DFT results

| crystal | symmetry | method | result |
|---|---|---|---|
| ScAlN2 | R-3m, No. 166 | PET-OMAD-S+D3(BJ) (machine-learned potential) | volume of the unit cell (hexagonal axes) 114.0 Å³; number of formula units Z 3 |
| ordered MgSn0.5Ge0.5N2 | Pc, No. 7 | r2SCAN+rVV10 | volume of the unit cell (16 atoms) 203.7 Å³ |
| Ca2CuGa3 | Cm, No. 8 | r²SCAN | volume of the unit cell 242.5 Å³; number of atoms in the cell 12 |
| Be4As2Te | I-4m2, No. 119 | r²SCAN | volume of the unit cell 236.5 Å³; number of atoms in the cell 14; volume per atom 16.89 Å³ |
| BaPbSn2O6 | Pmm2, No. 25 | TPSS | volume of the unit cell 141.4 Å³; number of atoms in the cell 10; volume per atom 14.14 Å³ |
| Sc2BC2 | I4/mmm | r²SCAN | volume of the unit cell 118.4 Å³; number of formula units Z 2 |
| CaCdO2 | Pnma, No. 62 | MACE-MPA-0 (machine-learned potential) | volume of the unit cell 227.5 Å³; number of atoms in the cell 16 |
| LiNbIrAl | F-43m, No. 216 | HSE | volume of the unit cell (16 atoms) 228.5 Å³ |
| Ca2RhH5 | P4/nmm | r²SCAN | volume of the unit cell (16 atoms) 186.4 Å³; volume per atom 11.65 Å³ |
| Ni4SnSb | P4mm, No. 99 | r2SCAN+rVV10 | volume of the unit cell (Z = 1) 84.14 Å³ |
| LiMg4As3 | P-6m2, No. 187 | PET-OMAD-S (machine-learned potential) | volume of the unit cell 170.0 Å³; number of formula units Z 1; volume per atom 21.25 Å³ |
| ordered Si0.5Ge0.5 | P3m1, No. 156 | SevenNet-0 (machine-learned potential) | volume of the unit cell (6 atoms) 130.8 Å³; volume per atom 21.80 Å³ |
| NbPtAu | Cmcm, No. 63 | GGA-PBEsol | volume of the unit cell (12 atoms) 193.0 Å³; volume per atom 16.08 Å³ |
| Li2EuIrIn2 | Cmcm, No. 63 | r²SCAN | volume of the unit cell (24 atoms) 567.8 Å³ |
| lithium aluminum selenide | R-3m, No. 166 | BEEF-vdW | volume of the unit cell (hexagonal axes, Z = 3) 229.5 Å³ |
| TaNb3Zn4 | I4mm, No. 107 | HSE03 | volume of the unit cell 271.8 Å³; number of formula units Z 2 |